Calculated properties

r²SCAN gives AgGa4Bi [C2/m, no. 12] an optical reflectivity R at 450 nm of 73 %, an optical reflectivity R at 550 nm of 73 %, an optical reflectivity R at 633 nm of 73 % and an optical reflectivity R at 650 nm of 73 %.
r²SCAN gives ZrPtCuZn [F-43m, no. 216] an optical reflectivity R at 450 nm of 41 %, an optical reflectivity R at 550 nm of 36 %, an optical reflectivity R at 633 nm of 40 % and an optical reflectivity R at 650 nm of 45 %.